When Sn₃O₄ (tritin tetraoxide) [P4₂/mbc] is calculated with r2SCAN meta-GGA, the B0 is 65 GPa. We ran r²SCAN+D3(BJ) on hexagonal mercury monoxide (+2% uniaxial deformation along [11-20], cell otherwise fixed) and found that its energy difference ΔE with respect to the unstrained lattice is 0.865 meV/atom and its uniaxial stress σ (positive in tension) is 1.192 GPa.